Simulation summary

Task: estimate the PBEsol result for Cu3Au-type TiPt3.
Answer: cell volume 59.10 Å³ and number of atoms in the cell 4

Task: estimate the r²SCAN+D3(BJ) result for Hf2SnS2Se4 [Cm, No. 8].
Answer: volume of the unit cell (Z = 2) 445.5 Å³

Q: What does optB86b-vdW give for CdMg5S5Se [P3m1]?
A: The unit-cell volume is 285.0 Å³, the number of atoms in the cell is 12 and the volume per atom is 23.75 Å³.

Q: What does PBEsol give for Ti3Ru2Al [P4/mmm, No. 123]?
A: The volume of the conventional unit cell (Z = 1) is 87.83 Å³.

Q: What does PBE+D3 give for Ga3Al2P2Sb3 [R3m, No. 160]?
A: The volume of the conventional unit cell (hexagonal axes) is 772.0 Å³ and the number of formula units Z is 3.

Task: estimate the r²SCAN+rVV10 result for MoSn2S4Se2 [C2/m].
Answer: volume of the unit cell (18 atoms) 410.4 Å³

Q: What does vdW-DF2 give for MgCdHg2S4 [P-4m2]?
A: The volume of the unit cell is 220.7 Å³ and the number of formula units Z is 1.

Task: estimate the PBEsol result for V2PdPtGe2 [Pmc21, No. 26] (remark: not the ground state).
Answer: unit cell volume (Z = 2) 173.8 Å³

Q: What does r2SCAN give for BiMgZnInO6 [R3, No. 146]?
A: The unit cell volume (hexagonal axes, Z = 3) is 354.9 Å³.

Q: What does PBEsol give for BaZn [Pm-3m, No. 221]?
A: The unit-cell volume is 63.46 Å³, the number of formula units Z is 1 and the volume per atom is 31.73 Å³.

Task: estimate the HISS result for AuAl [P21/m, No. 11].
Answer: unit cell volume (8 atoms) 135.4 Å³

Q: What does HSE06 give for L21 ScCo2Sn (remark: doubtful)?
A: The cell volume V is 260.1 Å³, the number of atoms in the cell is 16 and the volume per atom is 16.25 Å³.